GAM predicts that La1 O6 Sr2 Ta1 (space group R-3, #148) has a unit-cell volume (hexagonal axes) of 471.4 Å³, a number of formula units Z of 3 and a volume per atom of 15.71 Å³.